First-principles data

Crystal; Symmetry; Functional; Quadrupole coupling size (H) [MHz]; Highest NQR line (H) [MHz]; Field gradient Vzz (Se) [×10²¹ V/m²]; Field gradient's asymmetry (Se)
K2H2Se; C2/c; r2SCAN meta-GGA; 0.211; 0.158; -0.80; 0.14